Calculations on the MgS1−xTex (x = 0.1875)/ZnSe1−xTex (x = 0.375) heterojunction on MgS0.1875Se0.8125(001) with HSE06 + SOC yield an electron barrier from the first layer into the second of -0.427 eV, a hole barrier from the first layer into the second of -1.007 eV, a theoretical first layer's gap of 3.277 eV and a theoretical second layer's gap of 1.843 eV.
Calculations on GaSb/Al0.3125Ga0.6875Sb on InAs(001) with HSE06 + SOC yield an electron barrier from the first layer into the second of 0.249 eV, a hole barrier from the first layer into the second of 0.136 eV, a theoretical first layer's gap of 0.610 eV and a theoretical second layer's gap of 0.996 eV.
With a dielectric-dependent hybrid + SOC, we obtain for AgSbO3/NaSbO3 on SrTiO3(001) (remark: this method failed a lab check: barrier for electrons) an electron barrier from the first layer into the second of 0.917 eV.
With a dielectric-dependent hybrid + SOC, we obtain for La0.5Bi0.5GaO3/PbTiO3 on La0.5Bi0.5GaO3(001) (remark: this method failed a lab check: barrier for electrons) an electron barrier from the first layer into the second of -1.146 eV.
Calculations on In0.5Ga0.5P/Ge on GaAs(110) with HSE06 + SOC (remark: this method failed a lab check: barrier for electrons) yield an electron barrier from the first layer into the second of -0.235 eV.
Calculations on β-Al1.25In0.25Ga0.5O3/β-AlGaO3 on β-Ga2O3(001) with a dielectric-dependent hybrid + SOC yield an electron barrier from the first layer into the second of 0.226 eV, a theoretical first layer's gap of 5.923 eV and a theoretical second layer's gap of 6.044 eV.
Calculations on the YScO3/BiGaxY1−xO3 (x = 0.5) heterojunction on YScO3(001) with a dielectric-dependent hybrid + SOC (remark: this method failed a lab check: barrier for electrons) yield an electron barrier from the first layer into the second of -2.197 eV.
Calculations on In0.3125Ga0.6875P0.875Sb0.125/GaAs0.75P0.25 on In0.3125Al0.6875P(001) with HSE06 + SOC yield an electron barrier from the first layer into the second of -0.042 eV, a hole barrier from the first layer into the second of 0.039 eV, a theoretical first layer's gap of 1.639 eV and a theoretical second layer's gap of 1.636 eV.
With HSE06 + SOC, we obtain for the In0.5625Al0.4375As0.6875P0.3125/InxGa1−xP (x = 0.9375) heterojunction on InP(001) an electron barrier from the first layer into the second of -0.265 eV, a hole barrier from the first layer into the second of 0.121 eV, a theoretical first layer's gap of 1.509 eV and a theoretical second layer's gap of 1.365 eV.
With HSE06 + SOC, we obtain for the MgS1−xTex (x = 0.4375)/CdS1−xSex (x = 0.9375) heterojunction on Zn0.9375Cd0.0625Te(001) an electron barrier from the first layer into the second of -1.506 eV, a hole barrier from the first layer into the second of -0.030 eV, a theoretical first layer's gap of 2.945 eV and a theoretical second layer's gap of 1.409 eV.
Calculations on the In0.25Al0.0625Ga0.6875Sb/AlxGa1−xSb (x = 0.125) heterojunction on AlAs0.3125Sb0.6875(001) with HSE06 + SOC yield an electron barrier from the first layer into the second of 0.146 eV, a hole barrier from the first layer into the second of 0.112 eV, a theoretical first layer's gap of 0.528 eV and a theoretical second layer's gap of 0.785 eV.
With HSE06 + SOC, we obtain for the InxGa1−xSb (x = 0.6875)/InSb heterojunction on InP0.0625Sb0.9375(001) (remark: a layer has next to no gap) an electron barrier from the first layer into the second of 0.112 eV, a hole barrier from the first layer into the second of 0.040 eV, a theoretical first layer's gap of -0.055 eV and a theoretical second layer's gap of 0.097 eV.